## Ti₃W₂O₁₂ (Pbcn, #60)
r2SCANh results
magnetic moment per formula unit: 0.00 μB

## TiF₂ (Fm3̄m, #225)
r2SCAN+U results
remark: the magnetic order is undecided
magnetic moment per formula unit: 2.00 μB

## Co₂Sn₃S₃ (R3̄, #148)
r2SCAN results
magnetic moment per formula unit: 0.00 μB

## SrNb₂F₁₁ (Ibam, #72)
r2SCAN results
magnetic moment per formula unit: 1.00 μB

## monoclinic Li₃BN₂
r2SCAN results
magnetic moment per formula unit: 0.00 μB

## RbBF₄ (Pnma, #62)
r2SCAN results
magnetic moment per formula unit: 0.00 μB

## Sc8RhCu2 (C2/m)
r2SCAN results
magnetic moment per formula unit: 0.00 μB

## HfTiS₆ (Pm, #6)
r2SCAN+rVV10 results
magnetic moment per formula unit: 0.00 μB

## CaBe₂N₂ (I4/mcm, #140)
r2SCAN results
magnetic moment per formula unit: 0.00 μB

## Fe₃Mn₂Pt₄Cu₃ (P2/m, #10)
r2SCAN results
remark: another spin order may be lower
magnetic moment per formula unit: 11.83 μB

## Ba₃TaRu₂O₉ (P4/mmm, #123)
LDA results
remark: not the ground state
magnetic moment per formula unit: 0.87 μB

## Ta₃SeS₈ (P2₁/m, #11)
r2SCAN+D3 results
magnetic moment per formula unit: 0.00 μB

## Ca₂NBr (R3̄m, #166)
r2SCAN results
magnetic moment per formula unit: 0.00 μB

## MnNi₆Ga (P6̄m2, #187)
WC results
remark: another spin order may be lower
magnetic moment per formula unit: 4.91 μB

## CsGeH₃ (R3m, #160)
r2SCAN+rVV10 results
magnetic moment per formula unit: 0.00 μB

## CoNi₄ (I4/m, #87)
HSE06 results
magnetic moment per formula unit: 5.28 μB

## NdTi₅Sb (I4/mmm, #139)
r2SCAN results
remark: 4f moments left out; the magnetic order is undecided
magnetic moment per formula unit: 0.57 μB

## Cr₂MoN₃ (Immm, #71)
LDA results
remark: another spin order may be lower
magnetic moment per formula unit: 4.00 μB

## HgCoO₂ (R3m, #160)
LDA results
remark: not the ground state
magnetic moment per formula unit: 0.44 μB

## OsB (P6̄m2, #187)
r2SCAN results
magnetic moment per formula unit: 0.00 μB

## Sc₂TiWN₅H (P1, #1)
r2SCAN results
magnetic moment per formula unit: 0.00 μB

## La₂PuO₆ (Immm, #71)
r2SCAN+U results
magnetic moment per formula unit: 2.00 μB

## Sc₂ZrCo₃ (P4/mmm, #123)
vdW-DF-cx results
remark: doubtful; another spin order may be lower
magnetic moment per formula unit: 0.56 μB

## Ca2AgO3 (C2/m)
r2SCAN results
magnetic moment per formula unit: 0.00 μB